Calculations on cubic Co2VGa [No. 225] with optB88-vdW yield a spin moment of Co of 0.92 μB and a spin moment of V of 0.22 μB.
With r2SCAN+rVV10, we obtain for monoclinic Pb2Te3 [No. 15] a highest phonon frequency of 165 cm-1, a mean phonon frequency of 71 cm-1, a Debye temperature of the mean phonon frequency of 137 K, a widest phonon gap of 42 cm-1, a zero point energy of 13.2 meV/atom and an isochoric specific heat at 298 K of 0.155 J/(g K).
With HSE, we obtain for cubic Sr2Au [No. 225] (remark: without LO-TO splitting) a highest zone-center phonon of 121 cm-1.
With r²SCAN, we obtain for orthorhombic Sc2Cu3Ga [No. 69] a field gradient Vzz (Ga) of 12.9 ×10²¹ V/m², a field gradient's asymmetry (Ga) of 0.03, a quadrupole coupling size (Ga) of 53.4 MHz and a highest NQR line (Ga) of 26.7 MHz.
Calculations on CdTe [Pbca] with r2SCAN+rVV10 yield a formation energy of -0.46 eV/atom. Experimentally, CdTe (β, F-43m) has a formation enthalpy of -100 kJ/mol.
Calculations on orthorhombic Mg2MoGa3 [No. 63] with r²SCAN yield a states at the Fermi level of 0.21 per eV per atom.
With r2SCAN+rVV10 with HSE06 band edges, we obtain for Imma MgB7(010) on F-43m InP(110) a valence offset (film less substrate) of 0.359 eV and a conduction offset (film less substrate) of 1.13 eV.
Calculations on Ba3Mg4Ag4 [Immm] with r²SCAN yield a states at the Fermi level of 0.55 per eV per atom.
With r2SCAN with spin–orbit coupling, we obtain for conduction electrons in trigonal Na2Pt(OH)6 [No. 147] a Seebeck coefficient at 300 K (doping 1e+18 per cm³) of -668 μV/K, a Seebeck coefficient at 300 K (doping 1e+19 per cm³) of -470 μV/K, a Seebeck coefficient at 300 K (doping 1e+20 per cm³) of -274 μV/K and a Seebeck coefficient at 300 K (doping 1e+21 per cm³) of -98 μV/K.
Calculations on cubic Cd3BeSe4 [No. 215] (for T = 300 K) with r2SCAN+rVV10 yield a frequency below which heat is carried in 100 nm grains (50%) of 45 cm-1 and a frequency below which heat is carried in 100 nm grains (90%) of 88 cm-1.
With HSE, we obtain for K4N2Br3 [C2/c] a theoretical least direct gap of 2.00 eV.
With r²SCAN, we obtain for gamma-Pb3V2O8 a formation energy of -2.05 eV/atom. In experiments on Pb3V2O8 (P21/c), the formation enthalpy is -2374 kJ/mol (298 K).
Calculations on trigonal SrMgHgF6 [No. 163] with r²SCAN yield a formation energy of -3.17 eV/atom.
With r2SCAN with spin–orbit coupling, we obtain for cubic ScCoPdGa [No. 216] an orbital moments (spins along c, Co) of 0.051 μB, an orbital moments (spins along c, Pd) of 0.009 μB, an orbital moments (spins along a, Co) of 0.054 μB and an orbital moments (spins along a, Pd) of 0.002 μB.
With r²SCAN, we obtain for monoclinic CdZnF5 [No. 15] a volume of 13.7 Å³/atom.
With r²SCAN, we obtain for L12 TaIr3 [No. 221] a mean linear thermal expansion (1000 K) of 6.4 ppm/K and a mean linear thermal expansion (1300 K) of 6.4 ppm/K.